DFT results

Formula & Space group & Method & Remark & Result \\
\hline
rock-salt YbSe & Fm-3m & PET-OMat-S (machine-learned potential) & - & cell volume V (8 atoms) 180.6 Å³ \\
indium gallium aluminum arsenide In₂GaAlAs₄ & Fmm2, orthorhombic & GGA-PBE & - & unit cell volume 1691 Å³; number of formula units Z 8; volume per atom 26.42 Å³ \\
AlGaIn₂P₂Sb₂ & Pm, monoclinic & PBEsol0+SOC & - & cell volume (8 atoms) 210.7 Å³; volume per atom 26.34 Å³ \\
hafnium zirconium molybdenum selenide Hf₂ZrMoSe₈ & C2/m, monoclinic & rev-vdW-DF2 & - & conventional cell volume 580.3 Å³; number of formula units Z 2; volume per atom 24.18 Å³ \\
As₄GeTh₅ & Immm, orthorhombic & r²SCAN & - & cell volume V 548.2 Å³; number of formula units Z 2 \\
Cs5NaSe3 & P-62m & GGA-PBE & - & unit cell volume (Z = 1) 432.9 Å³ \\
TiW intermetallic & P4/nmm, tetragonal & optB88-vdW & - & unit-cell volume 65.42 Å³; number of formula units Z 2 \\
LaScCu₄ intermetallic & P6/mmm, hexagonal & r2SCAN+rVV10 & - & cell volume V (6 atoms) 106.3 Å³ \\
Cu₅Al₃ intermetallic & Cmmm, orthorhombic & GGA-PBEsol & - & volume of the conventional unit cell (16 atoms) 198.5 Å³ \\
sodium nickel germanide Na₂Ni₃Ge₅ & Ibam, orthorhombic & r2SCAN+rVV10 & - & unit cell volume 634.4 Å³; number of formula units Z 4 \\
ZrNb4TaN6 & P3m1 & GGA-PBEsol & - & unit cell volume (Z = 1) 128.3 Å³ \\
RbKMnV2O7 & P42/mnm & r2SCAN+U & - & volume of the conventional unit cell (48 atoms) 843.8 Å³ \\
CaCl₆Cs₂Ge & Fm-3m, cubic & PET-MAD-S 1.6 (machine-learned potential) & - & conventional cell volume (Z = 4) 1233 Å³ \\
CaGeO₄ & Pmma, orthorhombic & r²SCAN & - & cell volume 128.0 Å³; number of atoms in the cell 12; volume per atom 10.67 Å³ \\
lead oxide Pb₃O₄ & Pbam, orthorhombic & r²SCAN & - & cell volume (Z = 2) 238.6 Å³ \\
Fe₃Pd₄Ni intermetallic & I4/mmm, tetragonal & GGA-PBEsol & - & conventional cell volume 208.8 Å³; number of atoms in the cell 16; volume per atom 13.05 Å³ \\
Ba₂NaOSb & P4/mmm, tetragonal & DFT-LDA & - & unit cell volume (5 atoms) 133.7 Å³; volume per atom 26.74 Å³ \\
actinium hafnium oxide AcHfO₃ & Pm-3m, cubic & r²SCAN & - & unit cell volume (Z = 1) 72.10 Å³ \\
WPt6Ti5 & Cmmm & GGA-PBEsol & - & conventional cell volume 358.9 Å³; number of atoms in the cell 24; volume per atom 14.95 Å³ \\
cadmium manganese telluride CdMnTe₂ & P-3m1, trigonal & r²SCAN & not the ground state & unit cell volume 107.1 Å³; number of atoms in the cell 4 \\
chalcopyrite CuGaS₂ & - & r²SCAN & - & unit cell volume 297.5 Å³; number of atoms in the cell 16 \\
epsilon-NTa & P-62m, hexagonal & r²SCAN & - & conventional cell volume (Z = 3) 68.15 Å³; volume per atom 11.36 Å³ \\
hexagonal Si₂W & P6₂22, hexagonal & SevenNet-0 (machine-learned potential) & - & cell volume (9 atoms) 123.0 Å³ \\
La3Pd2Au4 & C2/m & r²SCAN & - & conventional cell volume 428.6 Å³; number of formula units Z 2 \\